Computed values

PBEsol run on MgZn2-type ScRe2 finished: conventional cell volume (Z = 4) = 202.4 Å³, volume per atom = 16.86 Å³
r2SCAN run on InSbCl6 [C2/m] finished: conventional cell volume = 470.2 Å³, number of atoms in the cell = 16
r2SCAN run on YNiAl4Ge2 [No. 166] finished: conventional cell volume (hexagonal axes) = 442.6 Å³, number of atoms in the cell = 24, volume per atom = 18.44 Å³
vdW-DF-C09 run on TiSe2Br2 [No. 12] finished: conventional cell volume = 477.8 Å³, number of formula units Z = 4
CHGNet 0.3.0 (machine-learned potential) run on K4HfCO6 [No. 44] finished: conventional cell volume (Z = 2) = 438.7 Å³
PBEsol run on LiSc [No. 123] finished: conventional cell volume = 176.5 Å³, number of atoms in the cell = 8
r2SCAN+rVV10 run on Sc2SiS [No. 141] finished: conventional cell volume = 304.2 Å³, number of atoms in the cell = 16, volume per atom = 19.01 Å³
PET-OMat-S (machine-learned potential) run on RbNaZnS2 [No. 15] finished: conventional cell volume (Z = 4) = 524.0 Å³, volume per atom = 26.20 Å³
r2SCAN+rVV10 run on Sc2O2Se [No. 194] finished: conventional cell volume = 141.8 Å³, number of formula units Z = 2
EAM (force field) run on Ti4WNi3 [No. 123] (remark: doubtful: it relaxed to a cell whose proportions differ from the given one's by over 8%) finished: conventional cell volume = 119.1 Å³, number of atoms in the cell = 8
PBEsol run on AuPd [No. 141] finished: conventional cell volume = 125.8 Å³, number of atoms in the cell = 8, volume per atom = 15.73 Å³
r2SCAN+rVV10 run on Tl2NpS2Cl2 [C2/m] finished: conventional cell volume = 413.0 Å³, number of formula units Z = 2
HSEsol run on Rh2Si3Te3 [No. 148] finished: conventional cell volume (hexagonal axes) = 1985 Å³, number of atoms in the cell = 96
MS1 run on wolframite-type scandium tantalate finished: conventional cell volume = 142.1 Å³, number of formula units Z = 2
r2SCAN-L run on TiRuCu4 [F-43m] finished: conventional cell volume = 305.0 Å³, number of atoms in the cell = 24
PBEsol run on rock-salt zirconium carbide [No. 225] finished: conventional cell volume = 101.7 Å³, number of formula units Z = 4
r2SCAN run on SrMgO2 [P3121] finished: conventional cell volume (12 atoms) = 183.6 Å³
r2SCAN run on cubic aluminum phosphide finished: conventional cell volume (Z = 4) = 164.7 Å³
r2SCAN run on LiC2O2 [No. 87] finished: conventional cell volume = 278.6 Å³, number of atoms in the cell = 20
r2SCAN run on Ta8Ir [R-3] finished: conventional cell volume (hexagonal axes) = 470.9 Å³, number of atoms in the cell = 27
PBEsol run on rhombohedral Ba2BiSbO6 finished: conventional cell volume (hexagonal axes, 30 atoms) = 466.6 Å³
PET-OMAD-S (machine-learned potential) run on Mg5ZnS2Te4 [No. 156] finished: conventional cell volume = 343.1 Å³, number of atoms in the cell = 12
EAM (force field) run on Co7Cu [No. 225] finished: conventional cell volume (32 atoms) = 359.4 Å³
r2SCAN run on SrIr2O7 [Imma] finished: conventional cell volume (Z = 4) = 565.2 Å³, volume per atom = 14.13 Å³
r2SCAN+D3(BJ) run on InGa3Sb2As2 [No. 160] finished: conventional cell volume (hexagonal axes) = 643.9 Å³, number of atoms in the cell = 24, volume per atom = 26.83 Å³
PET-MAD-S 1.6 (machine-learned potential) run on InScPt2Ga2 [No. 164] finished: conventional cell volume = 103.6 Å³, number of atoms in the cell = 6
r2SCAN+U run on Ba2CuTeO6 [No. 12] finished: conventional cell volume = 569.2 Å³, number of atoms in the cell = 40
PBE run on InCu3O2 [Pmma] finished: conventional cell volume (Z = 2) = 194.9 Å³, volume per atom = 16.24 Å³
r2SCAN+rVV10 run on Sr3Nb2O8 [No. 166] finished: conventional cell volume (hexagonal axes, 39 atoms) = 602.2 Å³, volume per atom = 15.44 Å³
r2SCAN+rVV10 run on Co3AgPd2Sb6 [No. 148] finished: conventional cell volume (hexagonal axes) = 671.9 Å³, number of formula units Z = 3
r2SCAN run on Heusler LiAg2In [No. 225] finished: conventional cell volume (Z = 4) = 283.7 Å³
PBE run on Co3NiSi4 [No. 146] finished: conventional cell volume (hexagonal axes) = 263.7 Å³, number of formula units Z = 3